First-principles data

## Ni5Cu7 (space group Cmmm)
r²SCAN results
volume of the unit cell (24 atoms): 263.8 Å³

## Cd3HgS3Te (space group Pmm2)
PET-MAD-S 1.6 (machine-learned potential) results
cell volume V: 221.9 Å³
number of atoms in the cell: 8

## KCaBiI₆ (space group P312)
vdW-DF-cx results
unit cell volume (9 atoms): 385.0 Å³

## SrLaCuFeO₅ (space group Pmm2)
r2SCAN+U results
cell volume: 116.0 Å³
number of atoms in the cell: 9

## C₁₆H₂₂Br₆F₂As₂Sn (space group P-1)
vdW-DF2 results
cell volume V: 708.7 Å³
number of atoms in the cell: 49

## ScCrC₂ (space group Pnma)
r²SCAN results
unit cell volume (16 atoms): 165.3 Å³

## KLaHf₂O₆ (space group P4/mmm)
SevenNet-l3i5 (machine-learned potential) results
unit cell volume: 140.3 Å³
number of formula units Z: 1
volume per atom: 14.03 Å³

## Pt₂AuCu (space group R-3m)
PET-OMAD-S (machine-learned potential) results
volume of the unit cell (hexagonal axes, 12 atoms): 176.3 Å³
volume per atom: 14.69 Å³

## LiLa₂AgO₂S₂ (space group P-4m2)
r²SCAN results
cell volume: 145.6 Å³
number of formula units Z: 1

## Li4GeTcO6 (space group C2)
r²SCAN results
cell volume V: 212.9 Å³
number of atoms in the cell: 24
volume per atom: 8.870 Å³

## γ-magnesium orthogermanate
GGA-PBEsol results
unit-cell volume (Z = 8): 563.7 Å³
volume per atom: 10.07 Å³

## Lu8B18O27Cl24 (space group P31m)
r2SCAN+rVV10 results
conventional cell volume (77 atoms): 1372 Å³

## ErHCl (space group R-3m)
r2SCAN+rVV10 results
cell volume V (hexagonal axes, 18 atoms): 315.5 Å³

## tungsten mononitride (space group I4/mmm)
rev-vdW-DF2 results
volume of the unit cell (Z = 4): 94.05 Å³

## ordered KCd₀.₅Zn₀.₅Bi (space group P-6m2)
GGA-PBEsol results
cell volume: 208.6 Å³
number of atoms in the cell: 6

## Ti2TaGe3 (space group P2/m)
HSE12+SOC results
unit cell volume: 95.07 Å³
number of atoms in the cell: 6
volume per atom: 15.84 Å³

## LuScAu₂O₆ (space group P2/m)
optB88-vdW results
unit cell volume: 136.8 Å³
number of formula units Z: 1

## Gd₂Co₂Hg (space group Cmmm)
r²SCAN results
cell volume (10 atoms): 209.7 Å³
volume per atom: 20.97 Å³

## ordered In₃Te₁.₅Se₀.₅S₂ (space group P1)
PET-OMat-S (machine-learned potential) results
cell volume (14 atoms): 376.7 Å³

## Ni₂Cu₇Zn₃ (space group I4/mmm)
r²SCAN results
cell volume V (Z = 2): 279.8 Å³
volume per atom: 11.66 Å³

## Mo₆BGe₂ (space group P-31m)
r²SCAN results
cell volume: 149.0 Å³
number of atoms in the cell: 9

## Re₅Fe₃ (space group Cmmm)
GGA-PBEsol results
conventional cell volume (Z = 2): 206.4 Å³

## aluminum oxide (space group P6₃/mmc)
SevenNet-0 (machine-learned potential) results
cell volume V: 92.58 Å³
number of formula units Z: 2
volume per atom: 9.258 Å³

## InAl2N3 (space group Pmn21)
HSE results
unit cell volume: 142.5 Å³
number of formula units Z: 2

## Li₂NbVS₄ (space group P-6m2)
GGA-PBEsol results
volume of the conventional unit cell: 117.4 Å³
number of formula units Z: 1

## Ag5InPO6 (space group P312)
LDA results
conventional cell volume (13 atoms): 159.2 Å³

## Ta₃Se₂ (space group I4/mmm)
r2SCAN+rVV10 results
cell volume V (10 atoms): 195.8 Å³

## hexagonal vanadium disilicide
HSE results
unit-cell volume (9 atoms): 111.3 Å³

## YAl₃N₄ (space group Pm-3m)
r²SCAN results
conventional cell volume (Z = 1): 82.82 Å³

## TaTiMoPd (space group P4mm)
EAM (force field) results
unit-cell volume: 67.62 Å³
number of formula units Z: 1

## MoNSeO₇ (space group P-1)
r2SCAN+rVV10 results
conventional cell volume: 261.0 Å³
number of atoms in the cell: 20

## GaBP2 (space group P3m1)
r²SCAN results
unit cell volume: 126.4 Å³
number of atoms in the cell: 8